[r2SCAN+U+rVV10] lithium manganese bromide LiMnBr3 (space group R3c, no. 161): E_form = -1.4 eV/atom
[HSE] ScSbO4 (space group I-4m2, no. 119): E_form = -2.4 eV/atom
[r²SCAN] yttrium bismuth iodide YBiI6 (space group R3, no. 146): E_form = -1.1 eV/atom
[r²SCAN] K2WBr3Cl3 (space group Fmm2, no. 42): E_form = -1.4 eV/atom
[r²SCAN] Li5ON (space group P-6m2): E_form = -1.0 eV/atom
[GGA-PBE] barium iron arsenide BaFeAs2 (space group P21/m, no. 11): E_form = -0.6 eV/atom
[r2SCAN+rVV10] half-Heusler TiFeSb, spin polarisation off: E_form = -0.2 eV/atom
[r²SCAN] K2Be(CO3)2 (space group C2, no. 5): E_form = -2.0 eV/atom